{"compound": "ThRaO3", "space_group": "P4/mbm", "method": "r2SCAN", "magnetic moment [μB per formula unit]": 0.00}
{"compound": "MgTiMo(PO4)3", "space_group": "R3c", "method": "r2SCAN+U+rVV10", "remark": "the magnetic order is undecided", "total spin moment [μB per formula unit]": 3.00}
{"compound": "RuLaSr2O6", "space_group": "P-1", "method": "PBEsol+SOC", "remark": "another spin order may be lower", "net moment [μB/formula unit]": 2.97}
{"compound": "Co3Fe3BaK", "space_group": "Amm2", "method": "r2SCAN", "net moment per formula unit [μB]": 0.00}
{"compound": "MgCdZr8N12", "space_group": "P2/m", "method": "r2SCAN", "total spin moment [μB per formula unit]": 0.00}
{"compound": "Ba3N2", "space_group": "P-3m1", "method": "r2SCAN", "remark": "the magnetic order is undecided", "total magnetic moment [μB/formula unit]": 0.2}
{"compound": "Ti2ThN4", "space_group": "Pmmn", "method": "r2SCAN", "total spin moment [μB per formula unit]": 0.00}
{"compound": "Al2ZnRu3Ti6", "space_group": "I4/mmm", "method": "r2SCAN", "total magnetic moment per formula unit [μB]": 0.00}